| Formula | Space group | Case | measured | Functional | Surface energy [J/m^2] |
|---|---|---|---|---|---|
| Fe6Al7 | R-3m | (10-11) surface | - | DFT (r2SCAN) | 1.89 |
| Ti3Pd | Pm-3n | (310) surface | - | DFT (r2SCAN) | 2.14 |
| calcium indium antimonide (Ca5In2Sb6) | Pbam, #55 | (110) slab, alternative slab cut | - | r²SCAN+rVV10 | 0.73 |
| Gd-Fe-Ni compound GdFeNi4 | Cmmm, #65 | (131) slab | - | DFT (r2SCAN) | 2.03 |
| BaPdCuSi | R3m | (11-20) surface, 6.3 Å film | - | PET-OMat-S (machine-learned potential) | 0.74 |
| scandium tin oxide (Sc2SnO) | P3121, #152 | (11-20) slab | - | DFT (r2SCAN) | 1.22 |
| zinc-blende ZnSe | F-43m | (100) surface | ZnSe (F-43m): surface energy = 0.6 J/m² ((110) face, fracture energy, fracture experiments) | DFT (r2SCAN) | 0.60 |
| calcium bismuth oxide (CaBi2O6) | P-31m, #162 | (0001) slab | - | DFT (r2SCAN) | 0.72 |